Simulation summary

| Crystal | Space group | Functional | Remark | Total magnetic moment [μB/formula unit] |
|---|---|---|---|---|
| VSn3Se8 | P2/m | v2-sregTM | another spin order may be lower | 0.95 |
| Pt2SnSb3 | P2_1 | r2SCAN meta-GGA | - | 0.00 |
| FeCoNiZnN | Pmmm | r2SCAN meta-GGA | another spin order may be lower | 4.15 |
| VPb3 | Pm-3n | DFT (PBEsol) | another spin order may be lower | 3.11 |
| MgVO3 | Cmcm | r2SCAN meta-GGA | - | 0.00 |
| Hf2Mn3Fe | R-3m | GAM | other calculations of this phase find no net moment | 5.02 |
| PdSn11S24 | R-3 | HSE06+D3 | - | 0.00 |
| double perovskite Ba2MgTeO6 | - | r2SCAN meta-GGA | - | 0.00 |
| CaRu2O5 | Pnma | r2SCAN meta-GGA | - | 0.00 |
| Nb3O4N2Br | Pmm2 | r²SCAN+rVV10 | - | 0.00 |
| Zr2ScIr6Co3 | C2/m | r²SCAN+rVV10 | another spin order may be lower | 7.03 |
| KPb3 | Pm-3m | r2SCAN meta-GGA | - | 0.00 |
| PtGeTe | Pca2_1 | r2SCAN meta-GGA | - | 0.00 |
| CePd2Sn2 | P2_1/m | r2SCAN meta-GGA | - | 0.00 |
| AcAu3 | P63/mmc | r2SCAN meta-GGA | - | 0.00 |
| MnB4 | P21/c | BEEF-vdW | - | 0.00 |
| BaV4O8 | C2/m | r2SCAN meta-GGA | - | 1.8 |
| Zn2Ti3O8 | P4332 | r2SCAN meta-GGA | - | 0.00 |
| KNbMoO6 | Cc | r2SCAN meta-GGA | - | 0.00 |
| strontium fluorochloride | Pnma | r2SCAN meta-GGA | - | 0.00 |
| Y7Ni16 | I-42m | r2SCAN meta-GGA | - | 0.76 |
| Ba2Lu2O4Te | P-1 | DFT (PBE) | - | 0.00 |
| Ru2CoCuAl2 | P2/m | LAK | another spin order may be lower | 2.27 |
| 1H-CaAlSi | P-6m2 | r2SCAN meta-GGA | - | 0.00 |
| CsVTeO6 | Ima2 | r2SCAN meta-GGA | - | 0.00 |
| MgW2CoP4 | P-6m2 | r²SCAN+rVV10 | - | 0.00 |
| Ir9Zn5GaSi3 | P-6m2 | r2SCAN meta-GGA | - | 0.00 |
| MoVS4 | P-6m2 | WC | - | 0.52 |
| RbBe2PS | I4mm | r2SCAN meta-GGA | - | 0.00 |
| Mn2FeTaO6 | Pc | r2SCAN meta-GGA | the magnetic order is undecided | 0.00 |
| Mg2Mn4Se4TeS | Cm | M06-SX | another spin order may be lower | 20.00 |
| SbAsO4 | P2_1/m | r2SCAN meta-GGA | - | 0.00 |